Calculated properties

Ge5Si (P3m1)
functional: WC
cell volume V (Z = 1): 137.1 Å³

MoAs2 (C2/m)
functional: DFT-r2SCAN
cell volume V (12 atoms): 203.9 Å³
volume per atom: 16.99 Å³